Computed values

* NbC (P63/mmc): PET-OMAD-S (machine-learned potential) bulk modulus K 285 GPa; vs experiment: NbC (Fm-3m): bulk modulus = 307 GPa (initial value from lattice parameter compression, shock-based marker pressure scale, high-pressure X-ray diffraction)
* orthorhombic Br2Ca: PET-OMAD-S (machine-learned potential) polycrystalline shear modulus in the Voigt-Reuss-Hill approximation 10.04 GPa, E_Hill 25.87 GPa, Poisson's ratio (Hill) 0.288, polycrystalline longitudinal sound velocity 3.120 km/s, transverse acoustic velocity vT in polycrystalline form 1.703 km/s, ΘD (elastic) 178.2 K
* O3W (P212121): r2SCAN+D4 calculated density 8.21 g/cm³, formation energy with respect to competing phases 64 meV atom⁻¹; vs experiment: O3W (P21/c): density = 7.16 g/cm³ (specific gravity)
* AlGaIn2O6 (R3): PBE0@PBE theoretical largest spacing between adjacent energy levels near the Fermi level 4.490 eV, theoretical energy separation between the highest filled and lowest empty states 4.490 eV
* CdLiP (F-43m), on the lattice of LiZnP: optB88-vdW wavenumber of the lowest-lying optical phonon at the Brillouin zone centre (negative if imaginary) 272.2 cm⁻¹
* cubic O3SrTi (Pm-3m), +1% uniaxial strain along [001]: vdW-DF (remark: doubtful) direction-averaged hole mass mh (harmonic mean) 1.234 m₀
* Mo2TaW (Cmm2): PET-OMAD-S (machine-learned potential) wavenumber of the lowest-lying optical phonon at the Brillouin zone centre (negative if imaginary) 97.70 cm⁻¹
* MoNa2O6Ti (R3): r²SCAN calculated density 4.21 g/cm³, formation energy with respect to competing phases 53 meV atom⁻¹, cohesive energy per atom 5.46 eV per atom
* Bi2Cl4HgSe2 (C2/m): r²SCAN ε_elec from r2SCAN 6.25
* nickeline (AsNi) (P63/mmc), at 2 GPa: WC theoretical energy gap 0.00 eV; vs experiment: AsNi (niccolite, P63/mmc) at ambient pressure: band gap = 0 eV (metallic, no gap)
* Br10Ce2CsLa (I4/mmm): r2SCAN+U volume 33.1 Å^3/atom
* Ir3Rh (Pm-3m): GGA-PBEsol polycrystalline longitudinal sound velocity 5.744 km/s, transverse acoustic velocity vT in polycrystalline form 3.332 km/s, ΘD (elastic) 457.6 K